r2SCAN run on Zr3Nb2Sn3 (space group P63/mcm) finished: DOS at the Fermi level (SOC included) = 0.67 per eV per atom